According to DFT-HSE06, trigonal Li2TeF6 (No. 149) has a unit-cell volume (Z = 1) of 110.1 Å³.
At the r²SCAN+rVV10 level, tetragonal Ag4GaTe5 (No. 87) shows a cell volume V of 486.4 Å³, a number of atoms in the cell of 20 and a volume per atom of 24.32 Å³.
At the DFT-PBE level, cubic V3HO3 (No. 221) shows a unit-cell volume (7 atoms) of 61.18 Å³.
According to r²SCAN+rVV10, RbK2SbCl6 (R3) has a cell volume (hexagonal axes, 30 atoms) of 1000 Å³.
At the MACE-MPA-0 (machine-learned potential) level, SrAu3Ga (P4/nmm) shows a volume of the conventional unit cell (10 atoms) of 230.7 Å³.
According to DFT-r2SCAN, tetragonal ZnAu2O4 (No. 141) has a unit cell volume of 396.8 Å³ and a number of atoms in the cell of 28.
At the r²SCAN+rVV10 level, rhombohedral KLaPo2 (No. 166) shows a cell volume (hexagonal axes) of 488.5 Å³ and a number of formula units Z of 3.
At the DFT-r2SCAN level, YZr2 (Cmcm) shows a unit-cell volume of 313.3 Å³ and a number of atoms in the cell of 12.
At the BEEF-vdW level, FeO (Fm-3m) shows a unit cell volume (8 atoms) of 80.16 Å³.
At the DFT-r2SCAN level, pyrochlore Bi2Ru2O7 shows a unit cell volume of 1104 Å³ and a number of formula units Z of 8.
At the DFT-r2SCAN level, trigonal MnCo6Al5 (No. 164) shows a volume of the conventional unit cell (12 atoms) of 136.7 Å³.
At the PET-OMat-S (machine-learned potential) level, tetragonal ordered In0.2Al0.8 (No. 139) shows a cell volume V (10 atoms) of 187.4 Å³ and a volume per atom of 18.74 Å³.
At the DFT-r2SCAN level, trigonal LiCdGaF6 (No. 149) shows a volume of the conventional unit cell (Z = 1) of 105.8 Å³ and a volume per atom of 11.76 Å³.
According to DFT-r2SCAN, tetragonal BaCu2Ge2 (No. 139) has a unit cell volume of 200.8 Å³, a number of formula units Z of 2 and a volume per atom of 20.08 Å³.
According to HSEsol, K2CuAuCl6 (P-1) has a volume of the unit cell (Z = 1) of 264.6 Å³.
According to PET-OMAD-S (machine-learned potential), rhombohedral Pb3SnS4 (No. 166) has a unit cell volume (hexagonal axes, 24 atoms) of 604.5 Å³.
According to r²SCAN+rVV10, Na2GeMoN4 (I-4) has a unit cell volume of 223.7 Å³ and a number of atoms in the cell of 16.
According to PET-OMat-S (machine-learned potential), rhombohedral TiVCN (No. 160) has a conventional cell volume (hexagonal axes, 12 atoms) of 112.8 Å³.
According to r²SCAN+rVV10, monoclinic Ba2AgCu (No. 11) has a unit cell volume of 268.6 Å³, a number of atoms in the cell of 8 and a volume per atom of 33.57 Å³.
At the DFT (LDA) level, In4Sb3P (P-43m) shows a volume of the unit cell (8 atoms) of 250.8 Å³ and a volume per atom of 31.35 Å³.
At the GAM level, monoclinic Pb3SnTe4 (No. 12) shows a volume of the unit cell (16 atoms) of 610.5 Å³ and a volume per atom of 38.16 Å³.
At the r²SCAN+rVV10 level, alpha-UO3 (No. 164) shows a unit-cell volume of 50.68 Å³ and a number of atoms in the cell of 4.
According to r²SCAN+rVV10, LiInGe2O6 (C2/c) has a conventional cell volume (Z = 4) of 478.4 Å³.
According to DFT-PBE, beta-GaN has a unit cell volume (8 atoms) of 95.26 Å³.